compound	space group	functional	result
CaIr2O6	P-31m	PET-OMat-S (machine-learned potential)	unit cell volume 119.9 Å³; number of formula units Z 1
Ca5Y3Te8	P4/mmm	r2SCAN+rVV10	unit cell volume 489.4 Å³; number of formula units Z 1
RuSi2Al6	P-62m	PBEsol	cell volume 141.6 Å³; number of formula units Z 1
CuIn	P6/mmm	r2SCAN	volume of the conventional unit cell (Z = 3) 110.0 Å³
Ba2AlSnAs	P21/m	GAM	unit-cell volume (10 atoms) 383.8 Å³
Hg3S2Te	P3m1	r2SCAN	cell volume V (Z = 1) 174.2 Å³
Ti2AgH2	I4/mmm	LDA	unit cell volume (Z = 2) 104.2 Å³
Nb4W2CoCu	R-3m	HSE06	unit-cell volume (hexagonal axes) 385.0 Å³; number of atoms in the cell 24
AlB2-type CaSi2	P6/mmm	PBE	volume of the unit cell 61.36 Å³; number of atoms in the cell 3
AgAuNiSn	P3m1	r2SCAN-L	volume of the unit cell (Z = 1) 72.41 Å³; volume per atom 18.10 Å³
Sc2Se3	R-3	PBEsol	unit cell volume (hexagonal axes) 712.2 Å³; number of formula units Z 6
KNi2S2	I4/mmm	r2SCAN	unit cell volume 180.6 Å³; number of atoms in the cell 10
Na2UF6	C2/m	r2SCAN+U	cell volume V 437.0 Å³; number of atoms in the cell 18
CsSnFBr2	P21/m	vdW-DF2	unit cell volume (Z = 2) 346.0 Å³
L12 NbIr3	-	r2SCAN	conventional cell volume (4 atoms) 59.29 Å³
Pd5GeP	P4/mmm	r2SCAN	volume of the conventional unit cell (7 atoms) 104.2 Å³
LiNiO2	C2/c	CHGNet 0.3.0 (machine-learned potential)	cell volume (Z = 4) 147.1 Å³
Cs2RbSbF6	Fm-3m	HSE12s+SOC	unit-cell volume (Z = 4) 923.1 Å³
Ti2V4Ga3C3	C2/c	r2SCAN	unit-cell volume (48 atoms) 589.0 Å³
Ir2CoRuSi2	P3m1	PBEsol	cell volume V (Z = 2) 152.6 Å³
RbZrTi4NbSi10Sb2	Imm2	r2SCAN	unit cell volume 665.8 Å³; number of formula units Z 2
CrCo2B4	Immm	PET-OMat-S (machine-learned potential)	cell volume 107.3 Å³; number of formula units Z 2
Nb4CN3	P-3m1	r2SCAN+SOC	unit cell volume (8 atoms) 86.23 Å³
CaPd3O4	Pm-3n	r2SCAN	conventional cell volume 191.4 Å³; number of formula units Z 2
CaPd2Ga	Fm-3m	r2SCAN	unit cell volume (16 atoms) 278.1 Å³
TmMnCu5	Pnma	PBE	cell volume V (Z = 4) 410.2 Å³
Sc6TaNbO2	Fm-3m	MS-PBEl	cell volume (40 atoms) 704.3 Å³
Sn2H2Cl4	P2_1/c	r2SCAN+rVV10	unit cell volume (16 atoms) 393.8 Å³
Ta6AlBi	P4/mmm	PBEsol	volume of the unit cell (24 atoms) 460.1 Å³
L11 NiCu	R-3m	PBEsol	unit cell volume (hexagonal axes) 64.62 Å³; number of formula units Z 3
Hf2Zr2TiN5	Immm	PBEsol	unit cell volume 223.7 Å³; number of atoms in the cell 20
Si5C3Sn2	Cm	LDA	unit-cell volume 304.4 Å³; number of formula units Z 2